formula & functional & remark & result \\
\hline
TiZr deposited on ZrO$_{2}$ & r²SCAN & a learned potential made the glass & work function of the parted electrode 3.47 eV; unrelaxed work of separation 4.51 J/m² \\
crystalline TaC deposited on HfO$_{2}$, with 7 interfacial O atoms per nm² & r²SCAN & a learned potential made the glass & work function of the parted electrode 5.502 eV \\